When Mg3ZnO4 [P4/mmm, No. 123] is calculated with r²SCAN, the direction-averaged coefficient of linear thermal expansion (CLTE) at room temperature is 11.2 ppm/°C, the linear thermal expansivity α averaged over the range 300–1000 K is 13.3 ppm/°C, the coefficient of thermal expansion at room temperature in the full quasiharmonic approximation is 11.8 ppm/°C, the thermodynamic Gruneisen parameter (300 K) is 1.67, the thermal pressure coefficient at room temperature is 5.6 MPa/K and the volumetric expansion from zero-point vibrations relative to the static lattice is 1.07 % of volume.
We ran r²SCAN on YMg2P2 [P-3m1, No. 164] and found that its number of 4d electrons per yttrium atom in filled states is 2.3, its number of 3p electrons per phosphorus atom in filled states is 4.6 and its normalized first moment of the occupied P 3p projected density of states about EF is -4.17 eV.
When Na2TbMoO4(PO4) [Ibca, No. 73] is calculated with r²SCAN, the conduction-band density-of-states effective mass is 5.5 m₀, the effective conduction band density of states (300 K) is 3.3e+20 cm⁻³, the energy separation between the two lowest conduction bands is 0.00 eV, the hole effective mass is 12 m₀, the hole DOS effective mass is 9.4 m₀ and the 300 K effective density of valence-band states NV is 7.3e+20 cm⁻³.
When Sc6Mg2ON [Fm-3m, No. 225] is calculated with r²SCAN, the density of states at the Fermi level is 0.39 per eV per atom.
We ran r²SCAN on Ba3AlSn2O9 [P-3m1, No. 164] and found that its small-sphere absorption in water over the 400–700 nm range is 0.78 μm²/μm³ and its small-sphere absorption in water over the 700–1350 nm range is 4.8 μm²/μm³.
We ran HSE06+SOC on hole transport in Ag2CdGeTe4 [I-4, No. 82] and found that its Seebeck coefficient at 900 K and a carrier concentration of 1e+18 cm⁻³ is 218 μV K⁻¹, its Seebeck coefficient at 900 K and a carrier concentration of 1e+19 cm⁻³ is 400 μV K⁻¹, its Seebeck coefficient at 900 K and a carrier concentration of 1e+20 cm⁻³ is 223 μV K⁻¹ and its Seebeck coefficient at 900 K and a carrier concentration of 1e+21 cm⁻³ is 86 μV K⁻¹.
We ran r²SCAN+rVV10 on CuPd (110) on BaO-terminated cubic perovskite-type BaSnO3 (001) (remark: this method failed a lab check: a work of adhesion's change between two substrates) and found that its work of interfacial separation per unit area is 0.86 J/m², its metal–substrate work of adhesion Wa (not exceeding 2σ_metal) is 0.86 J/m² and its Young's contact angle is 124 deg.
We ran HSE06 on TlAgFe2Br8 [C2/m, No. 12] and found that its calculated energy band gap is 2.29 eV.
When BaMg2Sb2 [I4/mmm, No. 139] (on the lattice of BaMg2Bi2) is calculated with PBEsol, the calculated lowest direct bandgap is 0.592 eV.
When MnGa2I2Br6 [C2/m, No. 12] is calculated with HSE06, the calculated direct band gap is 3.65 eV and the calculated E_gap with SO coupling is 3.52 eV.
We ran r²SCAN+rVV10 on Bi (0001) on Ca-terminated orthorhombic perovskite-type CaSnO3 (010) (remark: this method failed a lab check: a work of adhesion's change between two substrates) and found that its work of interfacial separation per unit area is 0.40 J/m², its metal–substrate work of adhesion Wa (not exceeding 2σ_metal) is 0.40 J/m² and its Young's contact angle is 74 deg.
We ran HSEsol on CaZrNb2B8 [Immm, No. 71] and found that its electronic density of states near the Fermi level (within about 0.4 eV) is 0.134 states/eV per atom.
We ran r²SCAN on CsHO [Cmc21, No. 36] (+3% biaxial strain in the (001) plane) (remark: without LO-TO splitting) and found that its highest optical phonon frequency at Γ is 3649 1/cm.
We ran r²SCAN on Mg3WO6 [P21/c] and found that its average volume per atom is 10.2 Å³ per atom.
When LuPt [Cmcm] (on the lattice of YPt) is calculated with SevenNet-l3i5 (machine-learned potential) (remark: without LO-TO splitting), the highest optical phonon frequency at Γ is 102 1/cm.
We ran r²SCAN+rVV10 on Ag3SbTe3 [R-3] and found that its compression modulus is 40 GPa.
When Mo (110) on Si-terminated A15-type Mo3Si (110) is calculated with r²SCAN+rVV10, the work of interfacial separation per unit area is 4.37 J/m², the metal–substrate work of adhesion Wa (not exceeding 2σ_metal) is 4.37 J/m², the Young's contact angle is 73 deg and the equilibrium interface separation deq is 1.84 Å.
We ran r²SCAN on Pt2In [P63/mmc, No. 194] (-1% biaxial strain in the (0001) plane) and found that its lattice strain Δd/d0 of the (0001) planes is 0.718 %.
We ran DD-RSH-CAM on a nitrogen antisite on the aluminum site in aluminum nitride [P42/mnm, No. 136] and found that its double donor level (+2/+1) above Ev is 1.51 eV, its double donor level (+2/+1) below Ec is 4.62 eV, its double acceptor level (-1/-2) above Ev is 3.78 eV, its double acceptor level (-1/-2) below Ec is 2.36 eV, its triple acceptor level (-2/-3) above Ev is 4.76 eV and its triple acceptor level (-2/-3) below Ec is 1.37 eV.
We ran r²SCAN on La2BiO5 [P21/c, No. 14] and found that its number of 6p electrons per bismuth atom in filled states is 1.3, its normalized first moment of the occupied Bi 6p projected density of states about EF is -4.48 eV, its number of 2p electrons per oxygen atom in filled states is 4.8 and its normalized first moment of the occupied O 2p projected density of states about EF is -2.67 eV.
We ran Eliashberg theory (on r²SCAN's linear response, with PBEsol's spin-orbit correction) on BiZr2O2 [I4/mmm, No. 139] and found that its Sommerfeld coefficient γ (r2SCAN, SOC-corrected where applicable) is 4.97 mJ/(mol K²), its Tc (anisotropic Eliashberg, r2SCAN, any SOC correction included) is 0.2 K, its electron-phonon coupling constant λ is 0.37, its superconducting transition temperature from isotropic Eliashberg theory is 0.2 K, its clean-limit λL (r2SCAN, SOC-corrected where applicable) is 82 nm and its intrinsic coherence length ξ0 (r²SCAN, SOC-corrected where applicable) is 1994 nm.
We ran r²SCAN on AgInO(SeO4) [C2/c, No. 15] and found that its E above hull is 47 meV atom⁻¹, its crystal binding energy relative to isolated atoms is 3.69 eV atom⁻¹ and its ρ is 5.63 g/cc.
We ran r²SCAN on Hf2CoSi2 [C2/m] and found that its maximum sphere-projected spin moment is 0.81 μ_B.
We ran r²SCAN on Zr3NiAl2C [Fd-3m] and found that its ε2 at 3 eV excluding the intraband (Drude) term is 13 and its ε2 at 5 eV excluding the intraband (Drude) term is 8.4.
We ran r²SCAN+U on CeHf2MoO8 [Cmmm, No. 65] and found that its magnetic moment per atom is 0.00 μB per atom.
When Ce2GdPt3Pb3 [Amm2, No. 38] is calculated with r²SCAN, the ρ × λ (worst axis) is 62.8 ×10⁻¹⁶ Ω m² and the current spin polarisation P is -1 %.
When Ba2CuZn [R3m, No. 160] is calculated with rev-vdW-DF2, the electronic density of states near the Fermi level (within about 0.2 eV) is 0.836 states/eV per atom and the ⟨vF⟩ is 3.960 10⁵ m/s.
When the In 3d core level of InO [I4/mmm] (reference: indium, in space group 139) is calculated with r²SCAN, the EB referred to the valence-band maximum (VBM) is 443.61 eV, the XPS binding energy shift is -0.29 eV, the initial-state contribution to the core-level shift is -1.58 eV and the screening contribution to ΔEB is 1.28 eV.
When Zr4Ti4Ag3Au [I4mm, No. 107] is calculated with HSE06, the average volume per atom is 19.1 Å³ per atom.
We ran r²SCAN on Ta2NiAl3 [R-3m, No. 166] and found that its ε2 at 3 eV excluding the intraband (Drude) term is 16 and its ε2 at 5 eV excluding the intraband (Drude) term is 11.
When a neutral Pt-on-Y antisite in YRhPt [Imma] (36-atom cell) is calculated with PBEsol (remark: doubtful: it relaxed to a cell whose proportions differ from the given one's by over 8%), the electronic density of states near the Fermi level (within about 0.4 eV) is 0.730 states/eV per atom.
We ran r²SCAN on iron-site nickel in Heusler FeCo2Ge [Fm-3m, No. 225] (12.5% Ni) and found that its cell parameter a is 5.696 Å, its average distance from the dopant site to its 8 nearest neighbors is 2.463 Å and its lattice volume change on a per-atom basis is -0.383 %.